Simulation summary

r²SCAN+SOC run on chalcopyrite zinc tin antimonide, p-type carriers (remark: The undoped crystal's own electrons and holes change the coefficient by 10 μV/K or more up to 10¹⁸ per cm³ at 300 K, up to 10¹⁹ at 600 K and up to 10²⁰ at 900 K, and the second set's often at heavier doping and lower temperature too. Those values, of which some even have their sign reversed, hang on the gap, and on giving electrons and holes the same relaxation time. r2SCAN usually makes a gap too narrow) finished: Seebeck coefficient at 600 K (doping 1e+18 per cm³) = -83 μV/K, Seebeck coefficient at 600 K (doping 1e+19 per cm³) = 162 μV/K, Seebeck coefficient at 600 K (doping 1e+20 per cm³) = 121 μV/K
r²SCAN+SOC run on Bi3 O7 Ta1 in C2221, #20, p-type carriers finished: Seebeck coefficient at 600 K (doping 1e+18 per cm³) = 767 μV/K, Seebeck coefficient at 600 K (doping 1e+19 per cm³) = 569 μV/K, Seebeck coefficient at 600 K (doping 1e+20 per cm³) = 370 μV/K, Seebeck coefficient at 600 K (doping 1e+21 per cm³) = 174 μV/K
r²SCAN+SOC run on lutetium oxysulphide in P-3m1, #164, electrons in the conduction band finished: Seebeck coefficient at 600 K (doping 1e+18 per cm³) = -618 μV/K, Seebeck coefficient at 600 K (doping 1e+19 per cm³) = -421 μV/K, Seebeck coefficient at 600 K (doping 1e+20 per cm³) = -230 μV/K, Seebeck coefficient at 600 K (doping 1e+21 per cm³) = -82 μV/K
HSE06+SOC run on C2H4N8O2Rb2 in P21/c, #14, electrons in the conduction band (remark: The electrons are so heavy that they may hop rather than move in bands, which the calculation assumes) finished: Seebeck coefficient at 600 K (doping 1e+18 per cm³) = -741 μV/K, Seebeck coefficient at 600 K (doping 1e+19 per cm³) = -542 μV/K, Seebeck coefficient at 600 K (doping 1e+20 per cm³) = -344 μV/K, Seebeck coefficient at 600 K (doping 1e+21 per cm³) = -142 μV/K
r²SCAN+SOC run on Ca3 F2 Sn1 in Cmcm, #63, p-type carriers (remark: The undoped crystal's own electrons and holes change the coefficient by 10 μV/K or more up to 10¹⁸ per cm³ at 900 K, and the second set's often at heavier doping and lower temperature too. Those values hang on the gap, and on giving electrons and holes the same relaxation time. r2SCAN usually makes a gap too narrow. HSE06 gives these bands a gap of 1.39 eV) finished: Seebeck coefficient at 600 K (doping 1e+18 per cm³) = 684 μV/K, Seebeck coefficient at 600 K (doping 1e+19 per cm³) = 486 μV/K, Seebeck coefficient at 600 K (doping 1e+20 per cm³) = 293 μV/K, Seebeck coefficient at 600 K (doping 1e+21 per cm³) = 127 μV/K
r²SCAN+SOC run on ZrSnTe in P4/nmm, holes (remark: The undoped crystal's own electrons and holes change the coefficient by 10 μV/K or more up to 10²⁰ per cm³ at 300 K, up to 10²¹ at 600 K and up to 10²¹ at 900 K, and the second set's often at heavier doping and lower temperature too. Those values hang on the overlap, and on giving electrons and holes the same relaxation time. r2SCAN can close a real gap. HSE06 gives these bands no gap) finished: Seebeck coefficient at 600 K (doping 1e+18 per cm³) = 17 μV/K, Seebeck coefficient at 600 K (doping 1e+19 per cm³) = 18 μV/K, Seebeck coefficient at 600 K (doping 1e+20 per cm³) = 26 μV/K, Seebeck coefficient at 600 K (doping 1e+21 per cm³) = 49 μV/K
HSE06+SOC run on Ga1 Ir1 Ru1 Ti1 in F-43m, #216, electrons in the conduction band finished: Seebeck coefficient at 600 K (doping 1e+18 per cm³) = -145 μV/K, Seebeck coefficient at 600 K (doping 1e+19 per cm³) = -531 μV/K, Seebeck coefficient at 600 K (doping 1e+20 per cm³) = -355 μV/K, Seebeck coefficient at 600 K (doping 1e+21 per cm³) = -162 μV/K
HSE06+SOC run on Bi2 Ca1 Se4 in R-3m, #166, p-type carriers finished: Seebeck coefficient at 600 K (doping 1e+18 per cm³) = 482 μV/K, Seebeck coefficient at 600 K (doping 1e+19 per cm³) = 300 μV/K, Seebeck coefficient at 600 K (doping 1e+20 per cm³) = 134 μV/K
r²SCAN+SOC run on Ba1 Sn2 in P-3m1, #164, electrons in the conduction band (remark: The undoped crystal's own electrons and holes change the coefficient by 10 μV/K or more up to 10²⁰ per cm³ at 300 K, up to 10²⁰ at 600 K and up to 10²⁰ at 900 K, and the second set's often at heavier doping and lower temperature too. Those values, of which some even have their sign reversed, hang on the overlap, and on giving electrons and holes the same relaxation time. r2SCAN can close a real gap. HSE06 gives these bands no gap) finished: Seebeck coefficient at 600 K (doping 1e+18 per cm³) = 17 μV/K, Seebeck coefficient at 600 K (doping 1e+19 per cm³) = 2 μV/K, Seebeck coefficient at 600 K (doping 1e+20 per cm³) = -119 μV/K, Seebeck coefficient at 600 K (doping 1e+21 per cm³) = -81 μV/K
r²SCAN+SOC run on Fe1 Pd1 Sb2 Zr2 in I-42d, #122, electrons in the conduction band (remark: The undoped crystal's own electrons and holes change the coefficient by 10 μV/K or more up to 10¹⁸ per cm³ at 600 K and up to 10¹⁹ at 900 K, and the second set's often at heavier doping and lower temperature too. Those values hang on the gap, and on giving electrons and holes the same relaxation time. HSE06 gives these bands a gap of 1.12 eV) finished: Seebeck coefficient at 600 K (doping 1e+18 per cm³) = -644 μV/K, Seebeck coefficient at 600 K (doping 1e+19 per cm³) = -457 μV/K, Seebeck coefficient at 600 K (doping 1e+20 per cm³) = -265 μV/K, Seebeck coefficient at 600 K (doping 1e+21 per cm³) = -113 μV/K
r²SCAN+SOC run on HfO2 in Pbca, holes finished: Seebeck coefficient at 600 K (doping 1e+18 per cm³) = 753 μV/K, Seebeck coefficient at 600 K (doping 1e+19 per cm³) = 555 μV/K, Seebeck coefficient at 600 K (doping 1e+20 per cm³) = 356 μV/K, Seebeck coefficient at 600 K (doping 1e+21 per cm³) = 156 μV/K
HSE06+SOC run on Cu2CdGeTeS3 in Cm, electrons finished: Seebeck coefficient at 600 K (doping 1e+18 per cm³) = -358 μV/K, Seebeck coefficient at 600 K (doping 1e+19 per cm³) = -179 μV/K, Seebeck coefficient at 600 K (doping 1e+20 per cm³) = -87 μV/K
r²SCAN+SOC run on P1 Sc1 Se4 in P-1, #2, p-type carriers (remark: The undoped crystal's own electrons and holes change the coefficient by 10 μV/K or more up to 10¹⁸ per cm³ at 900 K, and the second set's often at heavier doping and lower temperature too. Those values hang on the gap, and on giving electrons and holes the same relaxation time. r2SCAN usually makes a gap too narrow. HSE06 gives these bands a gap of 1.72 eV) finished: Seebeck coefficient at 600 K (doping 1e+18 per cm³) = 689 μV/K, Seebeck coefficient at 600 K (doping 1e+19 per cm³) = 491 μV/K, Seebeck coefficient at 600 K (doping 1e+20 per cm³) = 294 μV/K, Seebeck coefficient at 600 K (doping 1e+21 per cm³) = 108 μV/K
r²SCAN+SOC run on Sr(NH2)2 in I41/amd, electrons finished: Seebeck coefficient at 600 K (doping 1e+18 per cm³) = -486 μV/K, Seebeck coefficient at 600 K (doping 1e+19 per cm³) = -291 μV/K, Seebeck coefficient at 600 K (doping 1e+20 per cm³) = -120 μV/K
r²SCAN+SOC run on tribarium diarsenate in R-3m, #166, electrons in the conduction band finished: Seebeck coefficient at 600 K (doping 1e+18 per cm³) = -477 μV/K, Seebeck coefficient at 600 K (doping 1e+19 per cm³) = -282 μV/K, Seebeck coefficient at 600 K (doping 1e+20 per cm³) = -113 μV/K
r²SCAN+SOC run on F4 Ge2 O1 in Cc, #9, p-type carriers (remark: The holes are so heavy that they may hop rather than move in bands, which the calculation assumes) finished: Seebeck coefficient at 600 K (doping 1e+18 per cm³) = 788 μV/K, Seebeck coefficient at 600 K (doping 1e+19 per cm³) = 590 μV/K, Seebeck coefficient at 600 K (doping 1e+20 per cm³) = 392 μV/K, Seebeck coefficient at 600 K (doping 1e+21 per cm³) = 199 μV/K